Simulation summary

| Crystal | Space group | Method | Remark | Result |
|---|---|---|---|---|
| GeMoO5 | Ima2 | r2SCAN | - | net moment per formula unit 0.00 μB |
| MoCr2Ga | P42/mmc | r2SCAN | - | magnetic moment per formula unit 0.00 μB |
| YNb2Al4 | I4/mmm | r2SCAN | - | magnetic moment per formula unit 0.00 μB |
| monoclinic WO3 | P2_1/c | r2SCAN | - | total spin moment 0.00 μB/formula unit |
| HfSi2O6 | C2/c | r2SCAN | - | total magnetic moment per formula unit 0.00 μB |
| FePt2Cu | Pmmm | PBEsol | - | net moment per formula unit 0.00 μB |
| NaAgS | Fddd | r2SCAN+rVV10 | - | total spin moment per formula unit 0.00 μB |
| Ti3WO8 | P2 | r2SCAN | another spin order may be lower | net magnetic moment 2.00 μB per formula unit |
| Y5Rh2O12 | C2/m | r2SCAN | - | magnetic moment 3.00 μB per formula unit |
| Pr3Al4Si6 | P-3m1 | r2SCAN | 4f moments left out | magnetic moment 0.00 μB/formula unit |
| SrLaF4 | P4/mmm | r2SCAN | - | total spin moment 1.0 μB/formula unit |
| NaNbO3 | P-1 | PBEsol | - | net magnetic moment 0.00 μB/formula unit |
| Mn5B2P | I4/mcm | PBE | - | magnetic moment 8.11 μB per formula unit |
| Cr2WF8 | P-1 | r2SCAN+U | - | magnetic moment 0.00 μB/formula unit |
| Co5NiCu | I4mm | BEEF-vdW | another spin order may be lower | magnetic moment 8.64 μB/formula unit |
| Ag2PbMnCl6 | R-3 | PBEsol+SOC | another spin order may be lower | total magnetic moment 5.00 μB/formula unit |